{"compound": "Ti3Mo5", "space_group": "P4/mmm", "system": "-2.4% biaxial strain in the (110) plane", "method": "DFT-r2SCAN", "strain component in the direction normal to (110) [%]": 2.994}